formula & symmetry & theory & formation energy from the elements [eV/atom] \\
\hline
LiZnBiF6 & P3, no. 143 & DFT (PBEsol) & -2.45 \\